| formula | symmetry | case | theory | remark | result |
|---|---|---|---|---|---|
| CdBeTe₂(110) | I4̄2d | terminated by Te over CdBe, from the bulk band edges | HSE06 | - | surface ionization potential (IP) 5.69 eV |
| SrIn₂F₆ | C2/c | - | r2SCAN | elastically unstable | elastic tensor component C11 43.6 GPa; elastic tensor component C12 20.7 GPa; elastic tensor component C13 -5.8 GPa; elastic tensor component C22 34.3 GPa; elastic tensor component C23 6.6 GPa; elastic tensor component C33 32.4 GPa |
| ordered Cs₀.₅Rb₀.₅Ag₃Te₂ | C2/m | uniaxially strained by +1.6% along [001] | mBJ | - | calculated Eg^dir 2.984 eV |
| Ca5Ge3 on SiGe(110) | - | - | r2SCAN with HSE06 band edges | - | φBn 0.837 eV; φBp 0.197 eV |